formula, symmetry, theory, remark, total spin moment [μB/formula unit]
orthorhombic Li2MnO2, "Immm, orthorhombic", GGA-PBEsol, "not the ground state; doubtful: the run may have ended in a false, metastable or unconverged electronic or spin state", 3.0
Zr8CO3, C2/m, GGA-PBEsol, -, 0.00
orthorhombic ZnScNb2N5, "Cmcm, orthorhombic", r²SCAN, -, 0.00
hexagonal Cs2La6Te9, "P6_3/mcm, hexagonal", r2SCAN+rVV10, -, 0.00
orthorhombic LiUO3Br, "Imma, orthorhombic", r2SCAN+D4, -, 0.00
monoclinic sodium beryllium phosphate (NaBePO4), "Cm, monoclinic", HSE, -, 0.00
tetragonal ScHfCuZn, "P4mm, tetragonal", GGA-PBEsol, -, 0.00
orthorhombic CsPb2Cl5, "Cmmm, orthorhombic", r2SCAN+rVV10, -, 0.00
trigonal Ca4Ga5As, "P-3m1, trigonal", r²SCAN, -, 0.00
cubic Y2ZnTl, "Fm-3m, cubic", r²SCAN, the magnetic order is undecided, 0.3
monoclinic Y2MnPdO6, "P2_1/c, monoclinic", r2SCAN+U, -, 5.0
tetragonal SrNi2B2C, "I4/mmm, tetragonal", r²SCAN, -, 0.00
orthorhombic TlInTaWO6, "Imma, orthorhombic", r²SCAN, the magnetic order is undecided, 0.54
tetragonal Fe7Ge, "I4/mmm, tetragonal", SCAN, -, 18.53
tetragonal KTaAs2, "P-4m2, tetragonal", r2SCAN+rVV10, -, 0.00
CsCl-type cobalt monosilicide, "Pm-3m, cubic", r²SCAN, -, 0.92
SbVTe4, P63/mmc, vdW-DF-C09, another spin order may be lower, 1.20
monoclinic lanthanum diarsenide (LaAs2), "P2_1/c, monoclinic", GGA-PBEsol, -, 0.00
Ni8GaAl, P4/mmm, r²SCAN, -, 3.53
hexagonal MnNi7, "P-6m2, hexagonal", BEEF-vdW, another spin order may be lower, 7.56
ZrTi3Mn4Fe4, P-4m2, r²SCAN, -, 12.58
monoclinic Cu3ReCl2F6, "C2/m, monoclinic", r2SCAN+rVV10, -, 2.00
scheelite-type LuVO4, I41/a, r2SCAN+U, -, 0.00
triclinic (AsCl3)2(Cl2)2(Br2Cl2), "P-1, triclinic", PBE+D3, -, 0.00
rhombohedral CsPaSc2As2Te2, "R-3m, rhombohedral", r²SCAN, the magnetic order is undecided, 1.40
monoclinic SrAlSiN3, "Cc, monoclinic", r²SCAN, -, 0.00
GdTlSe2, R-3m, GGA-PBEsol, other calculations of this phase find no net moment, 7.0
MnCo2O4, I41/amd, GGA-PBE, -, 0.00
trigonal Ba3Hf2MnO9, "P-3m1, trigonal", DD-r2SCANH, other calculations of this phase find no net moment, 3.0
orthorhombic PdSbO4, "Pnc2, orthorhombic", r²SCAN, -, 0.00
orthorhombic La4O4SeS2, "Amm2, orthorhombic", r²SCAN, -, 0.00
tetragonal TiFePt2, "I4/mmm, tetragonal", r²SCAN, -, 2.7